Simulation summary

Crystal & Space group & Case & expt. & Functional & Electron mobility at 300 K (mean over directions) [cm²/(V s)] & Electron mobility at 300 K (in the basal plane) [cm²/(V s)] & Electron mobility at 300 K (along c) [cm²/(V s)] & Hole mobility at 300 K (mean over directions) [cm²/(V s)] & Hole mobility at 300 K (in the basal plane) [cm²/(V s)] & Hole mobility at 300 K (along c) [cm²/(V s)] \\
\hline
ZrS$_2$ (zirconium sulfide) & R$\bar{3}$m, No. 166 & external pressure of 1.5 GPa & ZrS2 (C6 (CdI2 type), P-3m1): electron mobility = 4.3 cm²/(V s) (single crystal, 1.1e+18 carriers per cm³, in the basal plane, 298 K, Hall mobility, n-type) & PBEsol on HSE06 bands + spin-orbit coupling & 71.73 & 79.37 & 56.44 & 31.22 & 13.70 & 66.26 \\